Formula	Space group	Case	Theory	Remark	Result
monoclinic C3H6ClN3	No. 14	-	r²SCAN+rVV10 shifted to the HSE06 gap	-	589 nm refractive index for polarization 21° off the c-axis 1.66; refractive index n_b at 589 nm 1.68; RI at 589 nm (vibration direction 54° from a) 1.76
monoclinic Ca2VO3(AsO4)	No. 8	-	r2SCAN	signs depend on the cell's orientation	electro-optic coefficient r53 -0.24 pm/V; electro-optic coefficient r33 -0.20 pm/V; electro-optic coefficient r31 -0.17 pm/V; electro-optic coefficient r21 0.11 pm/V
monoclinic Ni3Fe2O6	No. 12	-	r²SCAN+U	-	net magnetic moment μ 0.0 Bohr magnetons per atom
tetragonal TiRh2Al3	No. 123	under biaxial strain of -0.75% in the (001) plane	HISS	-	electronic DOS in a window of about ±0.2 eV centered on the Fermi energy 0.283 states/eV per atom; ΔE vs. the undeformed cell 1.624 meV atom⁻¹; mean in-plane stress (negative in compression) -2.292 GPa
monoclinic Sc6PtP2Se3	No. 12	-	r2SCAN	-	perceptual lightness L* 59; a* value 4; CIE b* -9; C* 10
orthorhombic MgAg3ZnAl	No. 63	-	r2SCAN	-	imaginary part of the interband dielectric function at 3 eV 10; imaginary part of the interband dielectric function at 5 eV 2.9
triclinic TeSe3O	No. 1	-	r²SCAN+rVV10	-	m*_h (11° off [1−11]) 1.0 m0; m*_h (20° off [1−1−1]) 1.7 m0; m* of holes at 25° from the a-axis 3.9 m0
La2Pt3Zn2	Cmcm	-	r2SCAN	-	B_0 105 GPa
triclinic PbSbF7	No. 2	-	r²SCAN+rVV10	-	root-mean-square displacement of lead atoms along a at 298 K 0.136 angstrom; RMS atomic displacement (Pb, b axis, 298 K) 0.124 angstrom; rms displacement of Pb along c at 298 K 0.126 angstrom; root-mean-square displacement of antimony atoms along a at 298 K 0.092 angstrom; RMS atomic displacement (Sb, b axis, 298 K) 0.095 angstrom; rms displacement of Sb along c at 298 K 0.102 angstrom
MnGe2	P4/mmm	no spin	r2SCAN	-	calculated density 7.59 g/cc; cohesive energy (E_coh) 3.47 eV per atom; DOS at the Fermi level 1.124 per eV per atom
cubic Ti3Te	No. 221	-	HSE06	-	electronic DOS in a window of about ±0.2 eV centered on the Fermi energy 0.861 states/eV per atom
monoclinic Fe2Ni3	No. 12	-	r2SCAN	-	reflectance at a wavelength of 450 nm 61 %; reflectance at a wavelength of 550 nm 64 %; reflectance at a wavelength of 633 nm 64 %; reflectance at a wavelength of 650 nm 63 %
hexagonal Rb3Rh2Br9	No. 194	-	r²SCAN+rVV10 shifted to the HSE06 gap	-	theoretical E_onset − E_g 0.11 eV; E_onset (direct absorption, α = 10/μm) 3.59 eV; α at 589 nm (direct transitions only) 0.00 per μm; ideal solar cell efficiency η (thickness L = 0.5 μm, direct absorption) 9.3 %
monoclinic SbH4PO4F6	No. 15	-	r²SCAN+rVV10	-	5s orbital population per Sb atom (occupied states) 0.6; DOS-weighted average of E − E_VBM over occupied Sb 5s states -7.54 eV; 5p orbital population per Sb atom (occupied states) 0.8; DOS-weighted average of E − E_VBM over occupied Sb 5p states -4.33 eV; 1s orbital population per H atom (occupied states) 0.3; DOS-weighted average of E − E_VBM over occupied H 1s states -6.90 eV
tetragonal HfSiSe	No. 129	neutral vacant Hf site, hafnium-rich environment	r2SCAN	-	formation energy before relaxation 4.62 eV
orthorhombic Mg2Ga5Al	No. 55	-	r2SCAN	-	plasma frequency 8.15 eV; rms band velocity at the Fermi level 11.8 ×10⁵ m/s; figure of merit ρ_0λ 9.28 ×10⁻¹⁶ Ω m²; lowest plasma frequency ω_p 7.74 eV; highest plasma frequency ω_p in any direction 8.43 eV; resistivity–mean free path product along the best axis 8.79 ×10⁻¹⁶ Ω m²
TiPt2	Cmcm	-	r2SCAN	-	imaginary part of the interband dielectric function at 3 eV 33; imaginary part of the interband dielectric function at 5 eV 10
monoclinic Dy2O2(SO4)	No. 15	-	HSE06	4f levels left out	theoretical E_g 7.1 eV
orthorhombic Na2CoFeF8	No. 65	-	r²SCAN+U	-	saturation magnetisation μ_0M_s 0.076 T
rhombohedral TiP2Se6	No. 146	-	HSE06	-	theoretical smallest valence-to-conduction band separation at the same k-point 2.00 eV; theoretical energy gap including spin-orbit interaction 1.91 eV
Zn2NiPaO6	C2/c	-	r²SCAN+U	-	Ni NQCC (absolute value) 18.2 MHz; highest nuclear quadrupole resonance frequency of nickel 9.13 MHz
tetragonal CuScTeO6	No. 102	-	r2SCAN	-	5p orbital population per Te atom (occupied states) 1.2; DOS-weighted average of E − E_VBM over occupied Te 5p states -5.72 eV; 2p orbital population per O atom (occupied states) 5.0; DOS-weighted average of E − E_VBM over occupied O 2p states -2.74 eV
orthorhombic K3Al2Bi3	No. 63	-	r²SCAN shifted to the HSE06 gap+SOC	-	theoretical E_onset − E_g 0.22 eV; E_onset (direct absorption, α = 10/μm) 1.44 eV; α at 589 nm (direct transitions only) 31 per μm; ideal solar cell efficiency η (thickness L = 0.5 μm, direct absorption) 16.5 %
trigonal Ba3Ti2SnO9	No. 164	-	r2SCAN	-	lowest Γ-point phonon frequency excluding acoustic modes (imaginary reported as negative) -33.45 cm-1